Simulation summary

tetragonal TaSiC2 (P-4m2, #115) by PET-OMAD-S (machine-learned potential) -> lowest ω_opt(Γ) (< 0 if imaginary) 96.77 1/cm
cubic Zr3V (Fm-3m, #225) by r2SCAN -> net magnetic moment μ 0.3 Bohr magnetons per atom
LiCuSbO4 (C2/c) by r2SCAN+D4 -> calculated electronic band gap 1.8 eV
LiIrIn2 (Fm-3m), (331) surface by r2SCAN -> E_surf 1.0 J m-2